DFT results

formula & symmetry & functional & energy separation between the two highest valence bands [eV] \\
\hline
Rb2PdSe16 & P-4b2 & r2SCAN+rVV10 & 0.00 \\
monoclinic BaSr(CN$_2$)Cl$_2$ & Cm, monoclinic & r²SCAN & 0.00 \\